First-principles data

According to HSE06 hybrid DFT, InScSe2 (space group R-3m) has a heat of formation of -1.33 eV/atom.
According to r2SCAN meta-GGA, Li2S3Si (space group Cmc2_1) has a heat of formation of -1.21 eV/atom.
At the RPA@r²SCAN level, B2FeMn (space group Imm2) (remark: doubtful: it includes the strain energy of another functional's geometry) shows a heat of formation of -0.14 eV/atom.
At the r2SCAN meta-GGA level, Hf4N2Ni (space group Cmcm) shows a heat of formation of -1.32 eV/atom.
At the r2SCAN meta-GGA level, AuO4Pt (space group R-3m) shows a heat of formation of -0.26 eV/atom.
According to HSE06 hybrid DFT, Sb2Sc3 (space group R-3m) has a heat of formation of -0.77 eV/atom.
At the r²SCAN+SOC level, Nb4S3SeTi4 (space group I4mm) (remark: doubtful: it includes the strain energy of another functional's geometry) shows a heat of formation of -0.99 eV/atom.
According to DFT-LDA, ditantalum silicide (space group Pnma) (remark: doubtful: it includes the strain energy of another functional's geometry) has a heat of formation of -0.55 eV/atom. In the lab, Ta2Si (I4/mcm) shows a formation enthalpy of -125.6 kJ/mol (298 K).
At the r²SCAN+U level, 4H-barium manganite shows a heat of formation of -2.53 eV/atom.
At the r²SCAN+rVV10 level, AuO (space group C2/m) shows a heat of formation of -0.08 eV/atom.
According to r2SCAN meta-GGA, AlLa2Pt3Si4 (space group P-4m2) has a heat of formation of -1.10 eV/atom.
At the MS2 level, Sc4SiSe3 (space group Cmmm) (remark: doubtful: it includes the strain energy of another functional's geometry) shows a heat of formation of -1.50 eV/atom.
At the DFT (PBEsol) level, N2OTaY (space group Pmc2_1) shows a heat of formation of -2.04 eV/atom.
At the r2SCAN meta-GGA level, Li2S4SnZn (space group P-42c) shows a heat of formation of -1.07 eV/atom.
At the r²SCAN+rVV10 level, ClCoSe (space group P2_1/m) shows a heat of formation of -0.65 eV/atom.
At the MS2 level, CoF2 (space group P42/mnm) shows a heat of formation of -2.00 eV/atom. Experimentally, it has a formation enthalpy of -2.391 eV/atom (single crystal, 298 K).